compound  symmetry  system  theory  remark  result
Co2NiPdRh4Sc8  P2/m  -  DFT (PBEsol)  -  density of states within about 0.4 eV of the Fermi energy 0.579 states/eV per atom; alloy formation enthalpy from the R-3m parent compounds Sc4Rh2CoPd and Sc4Rh2CoNi 0.009 meV per atom
InSbSe  Cm  I on Se's site, site 2a at 0.89 0 0.22  r²SCAN+rVV10 with HSE06 band edges  further charges may be stable  transition level (+1/-1) above Ev 1.27 eV; transition level (+1/-1) below Ec 0.24 eV